Within DFT (r2SCAN), InRuO<sub>4</sub> [P2/c] is found to have a magnetization M of 0.00 μB per atom.
Ba<sub>3</sub>Rh<sub>7</sub>Zn<sub>2</sub> [R-3m] was studied in DFT (r2SCAN), where its mean Ba Bader volume equals 22.0 Å3, its mean Rh Bader volume equals 19.4 Å3 and its mean Zn Bader volume equals 13.2 Å3.
Within r2SCAN+rVV10, a film of magnesium oxide (100) on BaCu<sub>2</sub>Se<sub>2</sub>(100) is found to have a work of separation of 0.732 J/m2, a minimum distance across the interface d<sub>min</sub> of 1.87 angstrom and an interface dipole potential of -1.22 eV.
Within DFT-PBEsol, CaIrAl<sub>4</sub>Si<sub>2</sub> [P4/mmm] (sheared by +1.2% between the [100] and [001] axes) is found to have a N(E) within ~0.2 eV of E<sub>F</sub> of 0.201 states/eV per atom, a strain energy per atom of 0.469 meV atom⁻¹ and a shearing stress (τ) of 0.697 GPa.